Formula & Symmetry & System & Functional & Remark & Result \\
\hline
Ni₃B₇O₁₃I & #161 & temperature: 300 & r²SCAN+U & without scattering by spins & lattice thermal conductivity in its best direction at 300 K by the Boltzmann equation in r2SCAN+U 7.90 W/(m K); mean lattice thermal conductivity with one isotope of each element at 300 K by the Boltzmann equation in r2SCAN+U 7.46 W/(m K); lattice thermal conductivity along a at 300 K by the Boltzmann equation in r2SCAN+U 6.89 W/(m K); lattice thermal conductivity along b at 300 K by the Boltzmann equation in r2SCAN+U 6.89 W/(m K); lattice thermal conductivity along c at 300 K by the Boltzmann equation in r2SCAN+U 7.90 W/(m K) \\
SnCo₄Se₈ & #216 & - & r2SCAN & - & static dielectric constant 18 \\
GaSrNaP₂ & #12 & - & r²SCAN+rVV10 shifted to the HSE06 gap & - & calculated onset above band gap 0.17 eV; onset of direct absorption at 10 per μm 2.71 eV; direct absorption at 589 nm 5.7 per μm; efficiency of an ideal solar cell 0.5 μm thick by direct absorption 28.9 % \\
GaMnY₃S₇ & #173 & - & r²SCAN and HSE06 & - & static dielectric constant 16 \\